Calculated properties

SrRuB in No. 129; DFT-r2SCAN; plasma energy 3.5 eV; root mean square Fermi speed 0.45 ×10⁶ m/s; coupling weighted logarithmic mean phonon energy 18 meV; coupling weighted root mean square phonon energy 29 meV; lambda times mean square phonon energy 290 meV²; phonon energy below which half of lambda lies 15 meV
Ti2MnPt in P4/mmm; PBEsol + spin-orbit coupling; plasma energy 4.2 eV; root mean square Fermi speed 0.38 ×10⁶ m/s; states of both spins at Fermi level 0.66 per eV per atom; electron phonon coupling lambda 0.52; transport electron phonon coupling 0.57; phonon energy below which half of the transport coupling lies 10 meV
Y2AgAu3Al4 in No. 115; PBEsol + spin-orbit coupling; plasma energy (a) 5.4 eV; plasma energy (c) 3.6 eV
Ca4PtGa3 in Pmm2; PBEsol + spin-orbit coupling; plasma energy (a) 4.3 eV; plasma energy (b) 3.4 eV; plasma energy (c) 1.9 eV
Sc3GeS2 in Immm; DFT-r2SCAN; plasma energy 4.1 eV; root mean square Fermi speed 0.66 ×10⁶ m/s; states of both spins at Fermi level 0.29 per eV per atom; electron phonon coupling lambda 0.24; transport electron phonon coupling 0.30; phonon energy below which half of the transport coupling lies 27 meV
Hf2Ga in No. 140; DFT-r2SCAN; plasma energy 4.2 eV; root mean square Fermi speed 0.38 ×10⁶ m/s; states of both spins at Fermi level 0.89 per eV per atom; electron phonon coupling lambda 0.55; transport electron phonon coupling 0.59; phonon energy below which half of the transport coupling lies 12 meV
Ti4BN2 in No. 63; DFT-r2SCAN; plasma energy 2.9 eV; root mean square Fermi speed 0.32 ×10⁶ m/s; states of both spins at Fermi level 0.34 per eV per atom; electron phonon coupling lambda 0.31; transport electron phonon coupling 0.34; phonon energy below which half of the transport coupling lies 35 meV
V4AlC3 MAX phase; DFT-r2SCAN; plasma energy (a) 2.9 eV; plasma energy (c) 1.5 eV
WRu3 in No. 187; PBEsol + spin-orbit coupling; plasma energy 6.8 eV; root mean square Fermi speed 0.48 ×10⁶ m/s; states of both spins at Fermi level 1.06 per eV per atom; electron phonon coupling lambda 0.74; transport electron phonon coupling 0.74; phonon energy below which half of the transport coupling lies 20 meV
La7Ni3 in No. 186; DFT-r2SCAN; plasma energy 1.8 eV; root mean square Fermi speed 0.20 ×10⁶ m/s; coupling weighted logarithmic mean phonon energy 6.2 meV; coupling weighted root mean square phonon energy 7.9 meV; lambda times mean square phonon energy 74 meV²; phonon energy below which half of lambda lies 6.6 meV
pyrite-type PdSb2; DFT-r2SCAN; plasma energy 2.9 eV; root mean square Fermi speed 0.51 ×10⁶ m/s; states of both spins at Fermi level 0.29 per eV per atom; electron phonon coupling lambda 0.29; transport electron phonon coupling 0.28; phonon energy below which half of the transport coupling lies 13 meV
Mg5PdAg4 in No. 123; DFT-r2SCAN; plasma energy 8.0 eV; root mean square Fermi speed 1.20 ×10⁶ m/s; coupling weighted logarithmic mean phonon energy 12 meV; coupling weighted root mean square phonon energy 18 meV; lambda times mean square phonon energy 78 meV²; phonon energy below which half of lambda lies 10 meV